Calculated properties

GaP₀.₆₈₇₅As₀.₃₁₂₅/GaP₀.₉₃₇₅As₀.₀₆₂₅ interface grown on GaAs₀.₁₈₇₅P₀.₈₁₂₅(001) / HSE06 with spin–orbit coupling / conduction band discontinuity ΔEc (positive if higher in GaP0.9375As0.0625) -0.078 eV / valence band discontinuity ΔEv (positive if higher in GaP0.6875As0.3125) 0.168 eV / calculated band gap of GaP0.6875As0.3125 2.024 eV / calculated band gap of GaP0.9375As0.0625 2.114 eV
In₀.₈₁₂₅Al₀.₁₈₇₅As₀.₅₆₂₅P₀.₄₃₇₅/In₀.₈₁₂₅Ga₀.₁₈₇₅As₀.₅P₀.₅ interface grown on InP(001) / HSE06 with spin–orbit coupling / conduction band discontinuity ΔEc (positive if higher in In₀.₈₁₂₅Ga₀.₁₈₇₅As₀.₅P₀.₅) -0.176 eV / valence band discontinuity ΔEv (positive if higher in In₀.₈₁₂₅Al₀.₁₈₇₅As₀.₅₆₂₅P₀.₄₃₇₅) -0.071 eV / calculated band gap of In₀.₈₁₂₅Al₀.₁₈₇₅As₀.₅₆₂₅P₀.₄₃₇₅ 1.186 eV / calculated band gap of In₀.₈₁₂₅Ga₀.₁₈₇₅As₀.₅P₀.₅ 0.938 eV
In0.375Al0.625P0.625Sb0.375/In0.8125Ga0.1875As0.8125P0.1875 on InP(001) / HSE06 with spin–orbit coupling / conduction band discontinuity ΔEc (positive if higher in In₀.₈₁₂₅Ga₀.₁₈₇₅As₀.₈₁₂₅P₀.₁₈₇₅) -0.846 eV / valence band discontinuity ΔEv (positive if higher in In₀.₃₇₅Al₀.₆₂₅P₀.₆₂₅Sb₀.₃₇₅) -0.103 eV / calculated band gap of In₀.₃₇₅Al₀.₆₂₅P₀.₆₂₅Sb₀.₃₇₅ 1.561 eV / calculated band gap of In₀.₈₁₂₅Ga₀.₁₈₇₅As₀.₈₁₂₅P₀.₁₈₇₅ 0.612 eV
In₀.₁₈₇₅Al₀.₆₂₅Ga₀.₁₈₇₅As/AlAs interface grown on GaAs(001) / HSE06 with spin–orbit coupling / conduction band discontinuity ΔEc (positive if higher in AlAs) -0.148 eV / valence band discontinuity ΔEv (positive if higher in In₀.₁₈₇₅Al₀.₆₂₅Ga₀.₁₈₇₅As) 0.288 eV / calculated band gap of In₀.₁₈₇₅Al₀.₆₂₅Ga₀.₁₈₇₅As 1.831 eV / calculated band gap of AlAs 1.971 eV
In₀.₁₈₇₅Al₀.₅₆₂₅Ga₀.₂₅As/Al₀.₃₇₅In₀.₆₂₅As interface grown on In₀.₈₁₂₅Al₀.₁₈₇₅P(001) / HSE06 with spin–orbit coupling / conduction band discontinuity ΔEc (positive if higher in Al0.375In0.625As) -0.349 eV / valence band discontinuity ΔEv (positive if higher in In₀.₁₈₇₅Al₀.₅₆₂₅Ga₀.₂₅As) -0.157 eV / calculated band gap of In₀.₁₈₇₅Al₀.₅₆₂₅Ga₀.₂₅As 1.68 eV / calculated band gap of Al0.375In0.625As 1.17 eV
ZnTe₀.₃₇₅S₀.₆₂₅/ZnS₀.₅Se₀.₂₅Te₀.₂₅ interface grown on ZnSe(001) / HSE06 with spin–orbit coupling / conduction band discontinuity ΔEc (positive if higher in ZnS₀.₅Se₀.₂₅Te₀.₂₅) -0.018 eV / valence band discontinuity ΔEv (positive if higher in ZnTe0.375S0.625) 0.209 eV / calculated band gap of ZnTe0.375S0.625 2.031 eV / calculated band gap of ZnS₀.₅Se₀.₂₅Te₀.₂₅ 2.222 eV
GaSb/Ga₀.₅₆₂₅Al₀.₄₃₇₅Sb interface grown on GaSb(110) / HSE06 with spin–orbit coupling / conduction band discontinuity ΔEc (positive if higher in Ga0.5625Al0.4375Sb) 0.334 eV / valence band discontinuity ΔEv (positive if higher in GaSb) 0.180 eV / calculated band gap of GaSb 0.593 eV / calculated band gap of Ga0.5625Al0.4375Sb 1.107 eV
β-Ga1.75In0.25O3/β-Al1.25In0.5Ga0.25O3 interface grown on β-Ga1.75In0.25O3(010) / a dielectric-dependent hybrid with spin–orbit coupling / conduction band discontinuity ΔEc (positive if higher in β-Al₁.₂₅In₀.₅Ga₀.₂₅O₃) 0.653 eV / calculated band gap of β-Ga1.75In0.25O3 4.75 eV / calculated band gap of β-Al₁.₂₅In₀.₅Ga₀.₂₅O₃ 5.50 eV
Ga0.6875Al0.3125N/Ga0.1875Al0.8125N interface grown on Ga0.1875Al0.8125N(0001) / HSE06 with spin–orbit coupling / conduction band discontinuity ΔEc (positive if higher in Ga0.1875Al0.8125N) 0.685 eV / calculated band gap of Ga0.6875Al0.3125N 3.947 eV / calculated band gap of Ga0.1875Al0.8125N 5.086 eV
Hg0.3125Zn0.6875Te/MgSe on Zn0.25Cd0.75Se(001) / HSE06 with spin–orbit coupling / conduction band discontinuity ΔEc (positive if higher in MgSe) 0.402 eV / valence band discontinuity ΔEv (positive if higher in Hg₀.₃₁₂₅Zn₀.₆₈₇₅Te) 1.96 eV / calculated band gap of Hg₀.₃₁₂₅Zn₀.₆₈₇₅Te 1.11 eV / calculated band gap of MgSe 3.47 eV
Ga₀.₈₇₅In₀.₁₂₅Sb/Al₀.₈₇₅In₀.₁₂₅Sb interface grown on GaSb(001) / HSE06 with spin–orbit coupling / conduction band discontinuity ΔEc (positive if higher in Al0.875In0.125Sb) 0.527 eV / valence band discontinuity ΔEv (positive if higher in Ga0.875In0.125Sb) 0.372 eV / calculated band gap of Ga0.875In0.125Sb 0.453 eV / calculated band gap of Al0.875In0.125Sb 1.35 eV
Al₀.₄₃₇₅In₀.₅₆₂₅As/In₀.₅Al₀.₃₁₂₅Ga₀.₁₈₇₅As interface grown on InP(001) / HSE06 with spin–orbit coupling / conduction band discontinuity ΔEc (positive if higher in In₀.₅Al₀.₃₁₂₅Ga₀.₁₈₇₅As) -0.126 eV / valence band discontinuity ΔEv (positive if higher in Al0.4375In0.5625As) -0.0528 eV / calculated band gap of Al0.4375In0.5625As 1.29 eV / calculated band gap of In₀.₅Al₀.₃₁₂₅Ga₀.₁₈₇₅As 1.11 eV